First-principles data

Ga2Hf6Y4N5 (C2/m)
functional: DFT (PBEsol)
volume of the conventional unit cell (34 atoms): 555.6 Å³
volume per atom: 16.34 Å³

Al2IrCo3Mn2 (P-4m2)
functional: DFT (r2SCAN)
unit cell volume (Z = 1): 96.16 Å³

Ti2Ta2Ru5Ni (P4mm)
functional: PET-OMat-S (machine-learned potential)
unit cell volume (Z = 1): 147.9 Å³
volume per atom: 14.79 Å³

AlGe2TaO6 (Fm-3m)
functional: DFT (PBEsol)
cell volume V (40 atoms): 448.4 Å³
volume per atom: 11.21 Å³

MoRuPt4Si6 (Pm)
functional: PET-OMat-S (machine-learned potential)
unit cell volume: 177.8 Å³
number of atoms in the cell: 12

Ta2CN (P-3m1)
functional: DFT (LDA)
unit-cell volume: 126.0 Å³
number of formula units Z: 3
volume per atom: 10.50 Å³

Mg4TeSe3 (Pmn21)
functional: DFT (r2SCAN)
volume of the conventional unit cell: 448.3 Å³
number of formula units Z: 2

Rh8Ni (I4/mmm)
functional: DFT (r2SCAN)
unit cell volume: 241.6 Å³
number of atoms in the cell: 18

Li2CrO3 (C2/c)
functional: r²SCAN+U
unit cell volume: 237.1 Å³
number of atoms in the cell: 24

MgCaTe2 (R-3m)
functional: DFT (r2SCAN)
unit-cell volume (hexagonal axes, 12 atoms): 351.7 Å³

Ir4Zr4SiGe3 (Pm)
functional: DFT (r2SCAN)
cell volume V: 199.2 Å³
number of formula units Z: 1

La10NiSb5 (Pmc21)
functional: r²SCAN+rVV10
unit cell volume: 1012 Å³
number of formula units Z: 2

Ga4BP5 (R3m)
functional: DFT (r2SCAN)
volume of the unit cell (hexagonal axes, 30 atoms): 556.4 Å³
volume per atom: 18.55 Å³

CO2 (P42/mnm)
functional: PBEsol+D3
unit-cell volume (Z = 2): 83.98 Å³

SrBrCl (F-43m)
functional: DFT (LDA)
volume of the conventional unit cell (Z = 4): 343.8 Å³

CrTmB4 (Pbam)
functional: DFT (PBE)
volume of the unit cell: 228.7 Å³
number of formula units Z: 4
volume per atom: 9.530 Å³